First-principles data

* Pd₁₄PtCu (Amm2, orthorhombic): r2SCAN calculated band gap 0.0 eV
* Sr₂Y₂Ge₂O (I4/mmm, tetragonal): r2SCAN calculated band gap 0.0 eV
* CsLaTe2 (R-3m): r2SCAN+rVV10 calculated band gap 1.9 eV
* RbAgNpSe₃ (Cmcm, orthorhombic): r2SCAN+rVV10 calculated band gap 0.8 eV
* As2Se3 (P21/m): r2SCAN+rVV10 calculated band gap 0.7 eV; vs lab value: As2Se3 (amorphous): optical gap 1.76 eV (300 K, liquid quenched)
* Cs₂RbRuCl₆ (Fm-3m, cubic): HSE06 calculated band gap 2.1 eV
* TiS₂ (P6₃/mmc, hexagonal): HSE06+D3(BJ) (remark: doubtful) calculated band gap 0.5 eV; vs lab value: TiS2 (C6 (CdI2 type), P-3m1): optical gap 0.7 eV (298 K, near-stoichiometric, slightly Ti-rich)
* SnPb₃S₃Se (Pmmm, orthorhombic): r2SCAN calculated band gap 0.0 eV
* Mg2HgZn2Se5 (I-4m2): HSE06 calculated band gap 1.9 eV
* Zn₆S₅Se (P31m, trigonal): r2SCAN calculated band gap 2.6 eV
* MgTi₃N (Pm-3m, cubic): r2SCAN calculated band gap 0.0 eV
* Tm₂S₃ (P2₁/m, monoclinic): r2SCAN (remark: 4f levels left out) calculated band gap 1.5 eV; vs lab value: Tm2S3 (cubic): band gap 2.43 eV
* CaMg₄V₃O₁₂ (Cc, monoclinic): HSE06 calculated band gap 2.7 eV
* Mn₆Cu₂Ga (I4/mmm, tetragonal): r2SCAN calculated band gap 0.0 eV
* IrRh2Zn (I-4m2): PBEsol calculated band gap 0.0 eV
* Na3AsOS3 (Cmc21): r2SCAN calculated band gap 2.7 eV
* SrCaHf₂O₆ (Pmc2₁, orthorhombic): DD-RSH-CAM with spin-orbit coupling calculated band gap 7.4 eV
* Nb3Al3C (Fd-3m): r2SCAN calculated band gap 0.0 eV
* Sr₃Co₂O₄Cl₂ (I4/mmm, tetragonal): GW (G₀W₀@r2SCAN) calculated band gap 2.1 eV
* scheelite-type BaWO₄, on the r2SCAN structure: G₀W₀@r2SCAN calculated band gap 7.4 eV
* Gd₂GeO₅ (P2₁/c, monoclinic): HSE06 calculated band gap 5.6 eV
* MnTi2O6 (Pbcn): HSE06 calculated band gap 3.0 eV
* FrCmCl₄ (P-1, triclinic): HSE06 calculated band gap 5.9 eV
* Na2Sc2TcO6 (C2/m): HSE06 calculated band gap 3.5 eV
* LiBaPu2N4 (Cmcm): r2SCAN calculated band gap 0.0 eV
* SrMg₃SnN₄ (I4₁/a, tetragonal): HSE06 calculated band gap 2.6 eV
* Mg₄Bi (P-3m1, trigonal): optB86b-vdW calculated band gap 0.0 eV
* Zr₂TiHfO₈ (C222, orthorhombic), on the lattice of Zr2TiGeO8: evGW0@r2SCAN calculated band gap 5.6 eV
* NiGeSb (R-3m, rhombohedral): SCAN calculated band gap 0.0 eV
* ScRu2Ge (P4/mmm): r2SCAN calculated band gap 0.0 eV
* Au₂SeCl₂ (P-1, triclinic): HSE06 calculated band gap 0.5 eV
* LuTa₀.₉Nb₀.₁O₄ (C2/c, monoclinic), disordered solid solution: HSE06 calculated band gap 5.4 eV